DFT results

Crystal, Space group, System, Method, Result, lab value
NiAs-type PtSn, -, -, PET-OMAD-S (machine-learned potential), wavenumber of the lowest-lying optical phonon at the Brillouin zone centre (negative if imaginary) 79.42 cm^-1; isotropically averaged linear thermal expansion coefficient (TEC) at 300 K 9.897 10⁻⁶/K; basal-plane linear expansion coefficient α⊥ at 300 K 12.61 10⁻⁶/K; αc at 300 K 4.474 10⁻⁶/K; heat-capacity-weighted average of the mode Grüneisen parameters at 300 K 1.956; Cp at 300 K 49.26 J/(mol K), heat capacity = 50.2 J/(mol K) (298.15 K)
Al4Si9P3, P-4m2, -, "PBEsol, quasi-harmonic to first order, at constant pressure, with the electrons' part, if any", molar heat capacity Cp at 300 K using the PBEsol functional 330 J/(mol K), -
PaHfMo2, Fm-3m, -, "PBEsol, quasi-harmonic to first order, at constant pressure", molar heat capacity Cp at 300 K using the PBEsol functional 100.8 J/(mol K), -
SrPb3Te4, Pm-3m, -, PET-OMAD-S (machine-learned potential), isotropically averaged linear thermal expansion coefficient (TEC) at 300 K 21.01 10⁻⁶/K; heat-capacity-weighted average of the mode Grüneisen parameters at 300 K 1.928; Cp at 300 K 204.32 J/(mol K); entropy S at T = 298.15 K 429.76 J/(mol K), -
rock-salt LiBr, Fm-3m, -, PET-OMAD-S (machine-learned potential), isotropically averaged linear thermal expansion coefficient (TEC) at 300 K 38.44 10⁻⁶/K; heat-capacity-weighted average of the mode Grüneisen parameters at 300 K 1.736; Cp at 300 K 49.98 J/(mol K); entropy S at T = 298.15 K 72.66 J/(mol K), "linear thermal expansion coefficient = 49.8 10⁻⁶/K (293 K), Grüneisen parameter = 1.94 (NaCl structure, from thermal data), heat capacity = 11.69 cal/(mol K) (298 K), standard entropy = 74.3 J/(mol K) (298 K)"
Li2AuGe, F-43m, -, PBEsol, wavenumber of the lowest-lying optical phonon at the Brillouin zone centre (negative if imaginary) 128.3 cm^-1; isotropically averaged linear thermal expansion coefficient (TEC) at 300 K 21.62 10⁻⁶/K; heat-capacity-weighted average of the mode Grüneisen parameters at 300 K 1.818; Cp at 300 K 92.92 J/(mol K); entropy S at T = 298.15 K 125.00 J/(mol K), -
Ho5Tl3, P63/mcm, temperature: 300, "self-consistent phonons (a learned potential corrected by r²SCAN, on DFT's structure as the potential relaxed it when warm)", "vibrational entropy at 300 K from SCPH with an r2SCAN-corrected machine-learning potential 412.0 J/(mol K); σ^A (300 K, SCPH, r2SCAN-corrected MLIP, no zero-point motion) 0.35", -
Zr7Sn, P-6m2, -, "a learned potential, quasi-harmonic to first order, at constant pressure, on a structure that the potential relaxed and DFT didn't", molar heat capacity Cp at 300 K using a machine-learning force field 194.4 J/(mol K), -